Na2MgSnS4 in P2/m by an independent-particle absorption spectrum (r²SCAN+rVV10, shifted to HSE06's gap) => calculated blueshift of the optical absorption onset from the electronic band gap 0.45 eV, Δn at 589 nm 0.218, index of refraction at 589 nm 2.51
Ir2ZnSi in #225 by r²SCAN => Ir 5d orbital occupancy per atom 8.3, barycentre of the filled part of the Ir 5d band referenced to the Fermi energy -4.22 eV, Zn 3d orbital occupancy per atom 10, barycentre of the filled part of the Zn 3d band referenced to the Fermi energy -8.38 eV, Si 3p orbital occupancy per atom 2.9, barycentre of the filled part of the Si 3p band referenced to the Fermi energy -6.38 eV